| composition | Sommerfeld coefficient [mJ/(mol K²)], experimental |
|---|---|
| Rh (Fm-3m, fcc) | 4.7 |
| Sr2RuO4 (layered perovskite) | 38.99 |
| Ho | 2.1 |
| Pr (hexagonal) | 21.9 |
| HfMoNbTiZr (polycrystal, normal state at 9 T, as-cast) | 28.8 |
| Yb (0.4 to 4 K) | 2.9 |
| SrPd2Sb2 (P4/nmm, polycrystal, CaBe2Ge2 type, 1.4 K superconducting phase (LSP)) | 13.1 |
| CeSi1.85 (zero field, at 0 K) | 299 |